First-principles data

Task: estimate the MACE-MPA-0 (machine-learned potential) result for rock-salt ScSb [Fm-3m] (+1% biaxial strain in the (110) plane).
Answer: lowest optical phonon at the zone centre (negative if imaginary) 182.7 cm⁻¹

Q: What does r²SCAN give for tetragonal YGaP$_2$ (yttrium gallium phosphide) [P$\bar{4}$m2]?
A: The lowest optical phonon at the zone centre (negative if imaginary) is 71.80 cm⁻¹.